Simulation summary

| crystal | space group | theory | result |
|---|---|---|---|
| Ba2In5As5 | Pnma | r²SCAN+rVV10 | unit cell volume 1360 Å³; number of atoms in the cell 48 |
| Ta3W5 | P4/mmm | MACE-MPA-0 (machine-learned potential) | unit cell volume 134.3 Å³; number of formula units Z 1 |
| Cs2Ag2Cd | R-3m | r²SCAN+rVV10 | unit cell volume (hexagonal axes) 688.0 Å³; number of atoms in the cell 15 |
| LiCo2F6 | P1 | r²SCAN+U | unit cell volume 101.9 Å³; number of formula units Z 1 |
| AlZn2SbO6 | R3 | PBEsol | unit cell volume (hexagonal axes, 30 atoms) 303.9 Å³ |
| Al3O4 | Imma | r2SCAN | unit cell volume (Z = 4) 266.4 Å³; volume per atom 9.514 Å³ |
| ZnInGa | P-1 | r2SCAN | unit cell volume (Z = 2) 118.4 Å³ |
| Al4NP2Bi | P-4m2 | PBEsol | unit cell volume 155.2 Å³; number of atoms in the cell 8 |
| ordered CuAl0.5In0.5Se0.5S0.5Te | P1 | PBE0 | unit cell volume (8 atoms) 202.9 Å³ |
| EuZrF6 | Fm-3m | PBE | unit cell volume (32 atoms) 711.4 Å³ |
| Ca2SnO4 | Pbam | r²SCANh | unit cell volume 181.0 Å³; number of formula units Z 2; volume per atom 12.93 Å³ |
| Li2S | P63/mmc | PET-OMat-S (machine-learned potential) | unit cell volume (Z = 2) 94.22 Å³ |
| ordered Mo0.5W0.5O3 | P4mm | PBE | unit cell volume (8 atoms) 115.5 Å³; volume per atom 14.44 Å³ |
| SnPbSeTe | Pmc21 | rVV10 | unit cell volume 258.5 Å³; number of atoms in the cell 8; volume per atom 32.31 Å³ |
| KSbTe2 | P4mm | r2SCAN | unit cell volume (4 atoms) 158.4 Å³ |
| MgAuAl | F-43m | HSE06 | unit cell volume (Z = 4) 239.5 Å³ |
| CuCd2InSe4 | Cm | r²SCAN+rVV10 | unit cell volume (16 atoms) 419.8 Å³ |
| Pr5In2As4 | I4/mmm | r2SCAN | unit cell volume (44 atoms) 1243 Å³; volume per atom 28.24 Å³ |
| Ba3ZrTi2O9 | P4mm | PBEsol | unit cell volume 201.0 Å³; number of atoms in the cell 15 |
| Cs3NaMoWO8 | P3m1 | r2SCAN | unit cell volume (14 atoms) 287.9 Å³ |
| Mo4CH2 | Pbam | PBEsol | unit cell volume 141.7 Å³; number of formula units Z 2; volume per atom 10.12 Å³ |
| NbO | Pm-3m | PBEsol | unit cell volume 73.62 Å³; number of atoms in the cell 6; volume per atom 12.27 Å³ |
| Cs2NdTbTe4 | P2/m | r2SCAN | unit cell volume 328.3 Å³; number of atoms in the cell 8 |
| pyroxene-type BiGaO3 | - | PBE | unit cell volume 290.6 Å³; number of atoms in the cell 20 |
| Lu12VMo4ReFe18 | P-3m1 | r2SCAN | unit cell volume 591.5 Å³; number of formula units Z 1 |
| Sc3Cd | P63/mmc | PBE | unit cell volume (8 atoms) 185.2 Å³ |
| Ge2Te3 | P-31m | optB86b-vdW | unit cell volume 293.6 Å³; number of formula units Z 2 |
| Gd3Co11Si4 | P6/mmm | PBE+U | unit cell volume (18 atoms) 250.6 Å³; volume per atom 13.92 Å³ |
| Ti2Pt3S3Se7 | P3m1 | r²SCAN+D3(BJ) | unit cell volume (Z = 1) 313.6 Å³ |
| Pt2PbTe | P-6m2 | r2SCAN | unit cell volume (Z = 1) 88.40 Å³; volume per atom 22.10 Å³ |
| Sr2CaZr3O9 | Pm | MACE-MPA-0 (machine-learned potential) | unit cell volume (60 atoms) 842.7 Å³ |
| ordered Cs0.5Rb0.5GeCl3 | Pm | LDA | unit cell volume (10 atoms) 282.1 Å³; volume per atom 28.21 Å³ |